Calculations on Ru on Ti's site in amorphous TiO2 (mean over sites) with hybrid DFT (HSE06) (remark: this method failed its lab check; a learned potential made the glass) yield an effective correlation energy U (charge +1) of 0.79 eV, an effective correlation energy U (charge 0) of 0.70 eV and an effective correlation energy U (charge -1) of 0.65 eV.
With hybrid DFT (HSE06), we obtain for the C interstitial in non-crystalline YO (atomic ratio Y:O = 40:60) (average over sites) (remark: this method failed its lab check; a learned potential made the glass) an effective correlation energy U (charge +3) of -1.57 eV, an effective correlation energy U (charge +2) of 1.87 eV, an effective correlation energy U (charge +1) of -0.21 eV, an effective correlation energy U (charge 0) of -0.19 eV, an effective correlation energy U (charge -1) of 0.31 eV and an effective correlation energy U (charge -2) of 0.69 eV.